Computed values

Compound & Space group & Theory & Result \\
\hline
Sc2Ru3Ga & Cmmm & r2SCAN & unit cell volume (12 atoms) 183.2 Å³ \\
Ti3MoIr2 & Cmmm & r2SCAN & unit-cell volume 180.2 Å³; number of formula units Z 2; volume per atom 15.01 Å³ \\
Sc2ZrTiAg8 & I4/mmm & PET-OMat-S (machine-learned potential) & unit-cell volume 446.6 Å³; number of atoms in the cell 24 \\
CuAlS2 & Pmc21 & r2SCAN & conventional cell volume 146.8 Å³; number of formula units Z 2; volume per atom 18.35 Å³ \\
Bi3SbTe6 & Pm & LDA & volume of the unit cell (10 atoms) 332.3 Å³ \\
Sr2HfPtO6 & C2/m & MACE-MPA-0 (machine-learned potential) & unit cell volume (Z = 2) 266.5 Å³ \\
InOBr & P4/nmm & r2SCAN+rVV10 & cell volume V (6 atoms) 145.6 Å³ \\
Hf3ZrO8 & P-1 & HSE06 & volume of the conventional unit cell 278.2 Å³; number of formula units Z 2 \\